Calculated properties

K3LiF4 (Pm-3m) by optB88-vdW → cell volume V 137.8 Å³, number of atoms in the cell 8
TcCo₅Al₂ (I4/mmm) by r2SCAN → unit cell volume (16 atoms) 189.6 Å³